Computed values

Q: What does r2SCAN+rVV10 give for TlTaS3 (Pnma)?
A: The formation energy is -1.0 eV/atom.

Q: What does DFT-r2SCAN give for Bi1 H1 La4 O9 S3 (P21/c, no. 14)?
A: The formation energy is -2.6 eV/atom.

Task: estimate the DFT-r2SCAN result for H1 K1 S1 (R3m, no. 160).
Answer: formation energy -0.9 eV/atom
When H1 K1 S1 (R-3m) is measured, the formation enthalpy is -63.31 kcal/mol.

Task: estimate the r2SCAN+rVV10 result for LiCu5Be(BF4)F12 (P1).
Answer: formation energy -2.4 eV/atom

Q: What does HSEsol give for NaAuBe2As2 (P-3m1)?
A: The formation energy is -0.2 eV/atom.

Task: estimate the r2SCAN+rVV10 result for rhombohedral SrUO4.
Answer: formation energy -3.5 eV/atom
In the lab, it shows a formation enthalpy of -469.6 kcal/mol (α, 298 K, solution calorimetry).

Task: estimate the r2SCAN+rVV10 result for Ba2 F6 Pd1 (Cmce, no. 64).
Answer: formation energy -3.3 eV/atom

Q: What does r2SCAN+rVV10 give for CsSnCl3 (P63/mmc)?
A: The formation energy is -1.6 eV/atom.

Q: What does AM05 give for TaRu2Al (P4/mmm)?
A: The formation energy is -0.6 eV/atom.

Q: What does DFT (LDA) give for Ba3 Na1 O6 Sb1 (R-3c, no. 167)?
A: The formation energy is -2.6 eV/atom.

Q: What does DFT-r2SCAN give for CuPt-ordered InGaP2 (R3m, no. 160)?
A: The formation energy is -0.4 eV/atom.

Q: What does r2SCAN+rVV10 give for Cl1 S4 Sb3 (C2/m, no. 12)?
A: The formation energy is -0.4 eV/atom.